Calculated properties

formula; space group; functional; remark; result
CSi5; P3m1, #156; MACE-MPA-0 (machine-learned potential); -; "unit-cell volume 102.3 Å³; number of atoms in the cell 6; volume per atom 17.04 Å³"
ScAgGa; P-6m2, #187; PET-OMat-S (machine-learned potential); -; "volume of the unit cell 56.41 Å³; number of formula units Z 1"
Mo2Se5; P1, #1; r²SCAN+rVV10; -; unit cell volume (63 atoms) 1394 Å³
ZrSSe; Pnma, #62; PBEsol; -; "unit cell volume 222.4 Å³; number of atoms in the cell 12"
Pr2OSe2; P21/c, #14; r²SCAN; -; cell volume (20 atoms) 481.8 Å³
CsLaSe2O8; P-3m1, #164; PBEsol; -; "cell volume 258.3 Å³; number of atoms in the cell 12; volume per atom 21.53 Å³"
Sr2HfNbO6; P4/mmm, #123; MACE-MPA-0 (machine-learned potential); -; unit cell volume (10 atoms) 139.3 Å³
Pb3CdSe2Te2; R-3m, #166; HSE06; -; "volume of the unit cell (hexagonal axes) 722.1 Å³; number of atoms in the cell 24; volume per atom 30.09 Å³"
Na4Tl4As3P; P1, #1; r²SCAN; -; "unit cell volume 335.0 Å³; number of atoms in the cell 12"
VPd3Cu2; P4/mmm, #123; PET-MAD-S 1.6 (machine-learned potential); -; "volume of the unit cell 81.07 Å³; number of atoms in the cell 6"
TiVRe; Imma, #74; PET-OMAD-S (machine-learned potential); -; "unit cell volume 181.0 Å³; number of formula units Z 4"
GaAlN2; Cm; PET-OMat-S+D3(BJ) (machine-learned potential); -; "unit cell volume 175.2 Å³; number of formula units Z 4"
SrPb; Cmcm, #63; PET-OMat-S (machine-learned potential); -; "unit cell volume 300.4 Å³; number of atoms in the cell 8; volume per atom 37.55 Å³"
MoTe2; R3m; HSE06+D3; -; "volume of the conventional unit cell (hexagonal axes) 207.5 Å³; number of atoms in the cell 9"
kotulskite (PdTe); P63/mmc; HSE06; -; conventional cell volume (4 atoms) 85.32 Å³
InGaAlN3; P3m1; PET-OMAD-S (machine-learned potential); -; "cell volume (12 atoms) 148.8 Å³; volume per atom 12.40 Å³"
YMn2O4; C2/c; SevenNet-0 (machine-learned potential); not the ground state; volume of the conventional unit cell (Z = 4) 376.5 Å³
Li3PTeSe3; Cm, #8; r²SCAN; -; conventional cell volume (16 atoms) 393.2 Å³
NiCuIn; P3m1, #156; SevenNet-0 (machine-learned potential); -; "unit-cell volume 85.80 Å³; number of atoms in the cell 6"
ZnSiSb2; I-42d, #122; r²SCAN+rVV10; -; unit-cell volume (Z = 4) 433.8 Å³
MgPbZn2Te4; P-4m2, #115; PBE+D3; -; "conventional cell volume 270.2 Å³; number of formula units Z 1"
GeSc2Se2Te2; Pmm2; PBE; -; unit cell volume (Z = 2) 374.6 Å³
Gd3SnGe4; P-62c, #190; PBE+U; -; volume of the conventional unit cell (16 atoms) 377.1 Å³
Nb3P4; C2/m; r²SCAN+rVV10; -; "unit-cell volume 444.6 Å³; number of atoms in the cell 28"